DFT results

- MnCoPt2 [P4/mmm, #123]: r2SCAN meta-GGA volume 14.1 Å3/atom
- MgAl2C2 (10-11) (P-3m1)/ZnSiO3 (110) (C2/c) interface: r2SCAN+rVV10 W_sep 1.87 J m-2, shortest interatomic distance across the interface 1.76 Å, interface dipole potential -2.07 eV
- V2AuGa [P4/nmm, #129]: r2SCAN meta-GGA spectral position of the reflectivity minimum 650 nm, reflectance R(λ_dip) 49 %
- Y4Ga2O9 [P2_1/c, #14], Y self-interstitial, optimal growth conditions for forming the defect: r2SCAN with HSE06 band edges (remark: further charges may be stable) formation energy E_f of the defect with charge +3 for a Fermi level at the top of the valence band -6.57 eV